First-principles data

Ga3Ta2Zr3 (space group P63/mcm) by r2SCAN meta-GGA → average partial charge on zirconium by Bader partitioning 1.17 e, average partial charge on tantalum by Bader partitioning 0.41 e, average partial charge on gallium by Bader partitioning -1.45 e
Sr2ZnBiP (space group P21/m), O on Bi's site by r²SCAN+rVV10 with HSE06 band edges → 0–0 transition energy for hole capture starting from charge state -2 0.54 eV, reorganization energy for hole capture by the q = -2 defect 0.31 eV, average phonon energy ⟨ħω⟩ for hole trapping at a defect of charge -2 24 meV, lower-bound estimate of the Huang–Rhys parameter S for hole trapping in charge state -2 12.8, crossing-point barrier for nonradiative multiphonon hole capture by the center in charge state -2 0.04 eV
Ac2RhBr (space group R-3m) by r²SCAN+rVV10 → per-atom electron population of the occupied Ac(6d) states 1.9, centre of gravity of the occupied Ac 6d states with respect to the Fermi energy -2.40 eV, per-atom electron population of the occupied Ac(5f) states 0.3, centre of gravity of the occupied Ac 5f states with respect to the Fermi energy -2.74 eV, per-atom electron population of the occupied Rh(4d) states 8.3, centre of gravity of the occupied Rh 4d states with respect to the Fermi energy -2.68 eV
Pb2SnO4 (space group I4/mmm), at 3 GPa by r2SCAN meta-GGA → hole effective mass (harmonic mean over directions) 0.673 m_0, median optical transition energy E_med 6.087 eV
Ga7BN8 (space group Cm), hole carriers by r²SCAN with spin–orbit coupling → peak τ-scaled power factor σS²/τ at 300 K 13 ×10¹⁰ W/(m K² s), peak τ-scaled power factor σS²/τ at 600 K 39 ×10¹⁰ W/(m K² s), peak τ-scaled power factor σS²/τ at 900 K 64 ×10¹⁰ W/(m K² s)
Sn2Ga3IrY3 (space group P-62m) by r2SCAN meta-GGA → unscreened Drude plasma energy 3.10 eV, lowest principal unscreened plasma frequency 3.01 eV, ħω of the lowest plasmon 14.43 eV, solar absorptivity of the opaque material 49 %, light transmittance τv of a 10 nm layer 18 %, width of the photon-energy range with hyperbolic dispersion 0.00 eV
Au4LaSr (space group Immm) by r2SCAN meta-GGA → unscreened plasma frequency 4.27 eV, Fermi velocity vF (rms) 5.06 ×10⁵ m/s, bulk resistivity × electron mean free path 16.2 ×10⁻¹⁶ Ω m², minimum plasma frequency 3.68 eV, maximum plasma frequency 4.72 eV, figure of merit ρλ along the optimal transport axis 13.6 ×10⁻¹⁶ Ω m²
tetragonal BaO2(001) covered by cubic ScAs(100) by r²SCAN+rVV10 with HSE06 band edges (remark: this method failed a lab check: a barrier's change between two metals on one substrate) → φBn 0.410 eV, φBp 3.45 eV
HgNa2K2P2 (space group R-3m) by r²SCAN+rVV10 → absolute value of eQV_zz/h at the sodium nucleus 3.98 MHz, Na NQR frequency ν_NQR (highest line) 1.99 MHz, principal component of the electric field gradient at the phosphorus site 5.41 ×10²¹ V/m², P quadrupolar asymmetry parameter ηQ 0.00
BaIrGe3 (space group I4mm) by PBEsol with spin–orbit coupling → resistivity ρa at T = 300 K 33 uOhm cm, c-axis resistivity at 300 K 23 uOhm cm
SnZrAu2 (space group P4/mmm) by r2SCAN meta-GGA → average Bader volume of Au 22.0 Å³, average Bader volume of Zr 14.4 Å³, average Bader volume of Sn 20.4 Å³
AlGaO3 (space group R32), V_{Ga} defect by HSE06 hybrid DFT (remark: further charges may be stable) → charge-state transition level (2-/1-) referenced to the VBM 1.77 eV, charge-state transition level (2-/1-) under the CBM 4.26 eV, charge-state transition level (3-/2-) referenced to the VBM 2.08 eV, charge-state transition level (3-/2-) under the CBM 3.95 eV